Within r²SCAN, LaRhSi in P2_13, cubic is found to have a real part of the relative permittivity at 633 nm of -2.4 and an ε″(633 nm) of 22.
Within r²SCAN, Sc2AsSe in P4/mmm, tetragonal is found to have a spin polarization of the current (negative for minority spin) of 0.00 %, a lowest Drude plasma frequency in any crystal direction of 4.57 eV, a free-carrier plasma frequency along the direction where it is highest of 4.75 eV, a resistivity scaling figure of merit ρ0 × λ of 15.5 10⁻¹⁶ Ω m², a ρλ along the best axis of 15.3 10⁻¹⁶ Ω m² and a ρ0λ along the worst transport axis of 15.6 10⁻¹⁶ Ω m².
Within r²SCAN, 51R-SiC (remark: signs depend on the cell's orientation) is found to have a r51 Pockels coefficient of 0.27 pm/V, a r13 Pockels coefficient of 0.25 pm/V, a r33 Pockels coefficient of -0.08 pm/V and a r22 Pockels coefficient of -0.03 pm/V.
defect chalcopyrite HgAl2S4 was studied in r²SCAN, where its B/G equals 1.88, its longitudinal wave speed cL equals 4.33 km s⁻¹, its transverse elastic wave velocity vt equals 2.42 km s⁻¹, its average speed of sound equals 2.69 km s⁻¹, its θD equals 283 K and its minimum lattice thermal conductivity equals 0.63 W/(m K).
The As vacancy in monoclinic SiAs (4i site at (0.35, 0, 0.95)) was studied in HSE (remark: further charges may be stable), where its (+/0) CTL above the VBM equals 0.17 eV, its (+/0) CTL below the CBM equals 1.35 eV, its (0/-) CTL above the VBM equals 0.56 eV and its (0/-) CTL below the CBM equals 0.96 eV.
Within r²SCAN, ScNiP2 in P4/nmm, tetragonal is found to have a formation energy per atom of -1.00 eV per atom.
Within r2SCAN+U, LiMg2MnO4 in I-4m2 is found to have a manganese site moment of 3.45 Bohr magnetons.
Pd6Cu2B in Fm-3m was studied in LDA, where its optical reflectance for 589 nm light equals 64.00 %, its refractive index at 589 nm equals 2.155, its Im(ñ) at 589 nm equals 3.741, its refractive index at 193 nm equals 1.574 and its Im(ñ) at 193 nm equals 1.575.
Within GGA-PBEsol, Cu2AgIn4 in R-3m, rhombohedral is found to have an incompressibility of 75 GPa.
the Ga0.9375Al0.0625As/GaSb0.25As0.75 interface on a (001) GaAs substrate was studied in HSE06 with spin–orbit coupling, where its CBO (second layer relative to the first layer) equals -0.0118 eV, its VBO (first layer relative to the second layer) equals -0.420 eV, its calculated band gap of the first layer equals 1.37 eV and its calculated band gap of the second layer equals 0.941 eV.
AlAsS4 in P222 was studied in r2SCAN+rVV10, where its convex hull distance ΔE_hull equals 106 meV per atom, its cohesive energy (E_coh) equals 3.68 eV per atom and its ρ_calc equals 2.49 g/cc.
Within r2SCAN+rVV10, C12H11Fe2NO8S2 in P-1 is found to have a formation energy per atom of -0.46 eV per atom.
Rb2KNaCu2Sb2 in Pm, monoclinic was studied in PET-OMat-S (machine-learned potential), where its incompressibility equals 14 GPa.
Rb5Nb2S4Br9 in Immm was studied in HSE, where its calculated bandgap energy equals 2.71 eV.
Within r²SCAN, Zr2RuAg in P4/mmm, tetragonal is found to have a Zr 4d electron count per atom (filled states) of 3.0, a mean energy of the filled zirconium 4d states measured from the Fermi level of -2.34 eV, a Ru 4d electron count per atom (filled states) of 7.4, a mean energy of the filled ruthenium 4d states measured from the Fermi level of -2.86 eV, an Ag 4d electron count per atom (filled states) of 9.7 and a mean energy of the filled silver 4d states measured from the Fermi level of -5.38 eV.
Hf5ReOs4 in R-3m, rhombohedral was studied in GGA-PBEsol, where its mean atomic volume equals 16.8 Å3/atom.